DFT results

FeSc2SnO6 (P1) was studied in r2SCAN+U, where its computed non-polar reference's band gap equals 2.43 eV.